First-principles data

HfPtPd2 (#123) by PET-OMAD-S (machine-learned potential) → softest optical mode frequency at q = 0 (negative if unstable) 109.0 cm^-1, mean linear expansion coefficient α at 300 K 9.664 10⁻⁶/K, Grüneisen parameter at 300 K 2.219, isobaric heat capacity Cp at T = 300 K 98.12 J/(mol K), entropy (298.15 K) 149.96 J/(mol K)